{"formula": "Sr₂Rh₅B₄", "sg": "Fmmm", "xc": "r²SCAN", "rms displacement along one axis at 298 K (Sr) [Å]": 0.080, "rms displacement along one axis at 298 K (Rh) [Å]": 0.063, "rms displacement along one axis at 298 K (B) [Å]": 0.078}
{"formula": "Zr8O2N", "sg": "P-3m1", "xc": "r²SCAN", "unscreened plasma energy of free electrons [eV]": 3.16, "least unscreened plasma energy over polarisations [eV]": 2.10, "lowest plasmon [eV]": 15.72, "sunlight absorbed by an opaque piece [%]": 44, "daylight through a 10 nm film [%]": 23, "width of hyperbolic range [eV]": 0.00}
{"formula": "Mn₃In₃SnSbO₁₂", "sg": "R3", "xc": "r2SCAN+U", "density [g/cm³]": 6.17, "energy above competing phases [meV/atom]": 10}
{"formula": "CoPt2", "sg": "P-3m1", "xc": "r2SCAN + SOC", "orbital moments (spins along c, Co) [μB]": 0.098}